First-principles data

Q: What does r2SCAN+rVV10 give for strontium copper indium telluride (SrCuInTe3) (P2_1/m)?
A: The quadrupole coupling size (Cu) is 8.14 MHz, the highest NQR line (Cu) is 4.50 MHz, the field gradient Vzz (In) is -7.58 ×10²¹ V/m², the field gradient's asymmetry (In) is 0.13, the quadrupole coupling size (In) is 141 MHz and the highest NQR line (In) is 23.5 MHz.

Q: What does LAK give for intermetallic IrSn2 (Fm-3m)?
A: The density of states within about 0.2 eV of the Fermi level is 0.401 states/eV per atom and the mean Fermi velocity is 8.135 10⁵ m/s.

Q: What does r2SCAN give for intermetallic BaRhSn2 (Cmcm)?
A: The states at Fermi level with spin-orbit coupling is 0.43 per eV per atom.

Task: estimate the SevenNet-0 (machine-learned potential) result for yttrium lutetium scandium oxide (YLu2ScO6) (P1).
Answer: lowest optical phonon at the zone centre (negative if imaginary) 83.27 cm⁻¹

Q: What does r2SCAN give for sodium manganese tantalum selenide (Na2Mn2TaSe6) (C2/m)?
A: The states at Fermi level with spin-orbit coupling is 0.15 per eV per atom.

Task: estimate the HSEsol result for NaMgAsO4 (I-4).
Answer: computed smallest direct gap 5.993 eV

Q: What does r2SCAN with spin–orbit coupling give for conduction-band electrons in HBO2 (P2_1/c)?
A: The Seebeck coefficient at 600 K (doping 1e+18 per cm³) is -514 μV/K, the Seebeck coefficient at 600 K (doping 1e+19 per cm³) is -318 μV/K, the Seebeck coefficient at 600 K (doping 1e+20 per cm³) is -142 μV/K and the Seebeck coefficient at 600 K (doping 1e+21 per cm³) is -61 μV/K.

Task: estimate the r2SCAN result for strontium platinum fluoride (SrPtF5) (C2/c).
Answer: mean Bader charge (Sr) 1.76 e, mean Bader charge (Pt) 1.64 e and mean Bader charge (F) -0.68 e

Task: estimate the r2SCAN result for lithium zinc fluoride (LiZn2F5) (Cmcm).
Answer: mean electron effective mass 0.55 electron masses

Task: estimate the r2SCAN result for intermetallic Hf2Zr4Ti (C2/m).
Answer: computed band gap 0.00 eV

Q: What does optB88-vdW give for intermetallic CuAuSn (I4mm) (remark: doubtful: the k-mesh, or the interpolation on it, may be too coarse)?
A: The density of states within about 0.2 eV of the Fermi level is 0.328 states/eV per atom and the mean Fermi velocity is 9.634 10⁵ m/s.

Q: What does r2SCAN+rVV10 give for potassium lithium neptunium bromide (KLi2NpBr6) (R3)?
A: The magnetisation is 0.16 T.

Task: estimate the PBEsol result for yttrium cobalt phosphide (Y2Co5P2) (P4/mmm) (remark: without LO-TO splitting).
Answer: highest zone-center phonon frequency 454 cm⁻¹

Task: estimate the r2SCAN+U result for SrCuRuO5 (C2/c).
Answer: plasma frequency 1.06 eV, rms Fermi velocity 1.08 ×10⁵ m/s, resistivity times mean free path 51.3 ×10⁻¹⁶ Ω m², lowest plasma frequency 0.95 eV, highest plasma frequency 1.17 eV and resistivity times mean free path along best axis 48.1 ×10⁻¹⁶ Ω m²

Task: estimate the r2SCAN result for strontium bismuth vanadium oxide (Sr2BiVO6) (Cmc2_1).
Answer: hole mass (along c) 1.8 m_e, hole mass (along b) 17 m_e and hole mass (along a) 33 m_e

Task: estimate the r2SCAN+rVV10 result for potassium americium bromide (KAmBr3) (Cmcm).
Answer: electrons per atom (filled shells, K 3p) 6.0, band centre from the valence band top (filled shells, K 3p) -15.34 eV, electrons per atom (filled shells, Am 6d) 1.3, electrons per atom (filled shells, Am 5f) 7.0, band centre from the valence band top (filled shells, Am 5f) -0.24 eV and electrons per atom (filled shells, Br 4p) 5.4

Task: estimate the r2SCAN+U and HSE06 result for CaLaMnSnO6 (P1) (remark: signs depend on the cell's orientation).
Answer: piezoelectric stress coefficient (e21) 0.01 C/m², piezoelectric stress coefficient (e22) 0.02 C/m², piezoelectric stress coefficient (e23) -0.02 C/m², piezoelectric stress coefficient (e24) 0.00 C/m², piezoelectric stress coefficient (e25) -0.11 C/m² and piezoelectric stress coefficient (e26) 0.06 C/m²

Q: What does r2SCAN and r2SCAN+rVV10 give for silver sulfide (Ag2S3) (Fdd2) (remark: has imaginary modes)?
A: The static dielectric constant is 10.0.

Q: What does a photodiode's simulation (drift-diffusion, with HSE06's gap and AMSET on r2SCAN's bands) give for Pd5P8S2 (P2_1/c) (wavelength: 630, thickness: 500, diameter: 5, bias: 0, gap: HSE06, bands: semilocal)?
A: The quantum efficiency at 630 nm is 100 % and the saturation current density is 3270.0 A/cm².

Q: What does HSE06 with spin–orbit coupling give for conduction-band electrons in strontium tin fluoride (SrSnF4) (P4/nmm)?
A: The Seebeck coefficient at 300 K (doping 1e+18 per cm³) is -573 μV/K, the Seebeck coefficient at 300 K (doping 1e+19 per cm³) is -375 μV/K, the Seebeck coefficient at 300 K (doping 1e+20 per cm³) is -178 μV/K and the Seebeck coefficient at 300 K (doping 1e+21 per cm³) is -29 μV/K.

Task: estimate the PBE0 result for Ga3AlAsSb3 (Cm).
Answer: computed band gap 1.37 eV

Task: estimate the r2SCAN result for intermetallic BaMgAu2Zn2 (P-3m1).
Answer: volume 22.5 Å³ per atom

Q: What does r2SCAN give for Sc3O3(PO4) (R3m)?
A: The nearest neighbours (P–O) is 1.53 Å and the nearest neighbours (Sc–O) is 1.99 Å.

Q: What does r2SCAN give for strontium yttrium scandium sulfide (Sr2YScS4) (P2/m)?
A: The electrons per atom (filled shells, Y 4d) is 2.1, the electrons per atom (filled shells, Sc 3d) is 1.8, the band centre from the Fermi level (filled shells, Sc 3d) is -3.22 eV, the electrons per atom (filled shells, S 3p) is 5.0 and the band centre from the Fermi level (filled shells, S 3p) is -4.91 eV.